First-principles data

When WReCl7 (C2/m, No. 12) is calculated with r²SCAN+U+rVV10, the volume of the unit cell (36 atoms) is 872.6 Å³ and the volume per atom is 24.24 Å³.
We ran r²SCAN+rVV10 on La3FeSb (Pm-3m, No. 221) and found that its volume of the conventional unit cell is 139.9 Å³ and its number of atoms in the cell is 5.
We ran OFR2 on GaAl3P3N (Pmm2) and found that its unit cell volume (Z = 1) is 138.0 Å³.
When Ni5SnSb (P4/mmm, No. 123) is calculated with r2SCAN, the conventional cell volume is 97.23 Å³ and the number of formula units Z is 1.